Computed values

- Al₂GeS [I-42d]: AMSET without the carriers' screening of phonons (r2SCAN's bands fitted to HSE06's, with spin-orbit coupling) share of polar phonons in the pure crystal's scattering of holes at 600 K 91 %, ratio of the best axis's peak power factor with holes at 600 K by AMSET to the worst axis's at that doping 1.4, peak power factor with holes at 600 K by AMSET along the best axis 43.2 μW/(cm K²), conductivity with 10¹⁹ holes per cm³ at 600 K by AMSET 21 S/cm, mobility with 10¹⁹ holes per cm³ at 600 K by AMSET 13 cm²/(V s)
- LiInS₂ (lithium thioindate) [Pna2₁]: AMSET without the carriers' screening of phonons (r2SCAN's bands fitted to HSE06's, with spin-orbit coupling) share of polar phonons in the pure crystal's scattering of holes at 600 K 93 %, ratio of the best axis's peak power factor with holes at 600 K by AMSET to the worst axis's at that doping 1.7, peak power factor with holes at 600 K by AMSET along the best axis 7.3 μW/(cm K²), conductivity with 10¹⁹ holes per cm³ at 600 K by AMSET 4 S/cm, mobility with 10¹⁹ holes per cm³ at 600 K by AMSET 3 cm²/(V s)
- K2MgSnTe4 [I-42m]: AMSET without the carriers' screening of phonons (r2SCAN's bands fitted to HSE06's, with spin-orbit coupling) share of polar phonons in the pure crystal's scattering of holes at 600 K 96 %, ratio of the best axis's peak power factor with holes at 600 K by AMSET to the worst axis's at that doping 1.3, peak power factor with holes at 600 K by AMSET along the best axis 11.0 μW/(cm K²), conductivity with 10¹⁹ holes per cm³ at 600 K by AMSET 10 S/cm, mobility with 10¹⁹ holes per cm³ at 600 K by AMSET 6 cm²/(V s)